Simulation summary

| Compound | Symmetry | Functional | Lattice constant a [Å] | Lattice parameter c [Å] | expt. |
|---|---|---|---|---|---|
| covellite cupric sulfide | - | LAK | 3.846 | 16.699 | a = 3.792, c = 16.34 Å (covellite) |
| ScCl3 | R-3 | PBE | 6.488 | 20.394 | a = 6.384, c = 17.78 Å (BiI3 type) |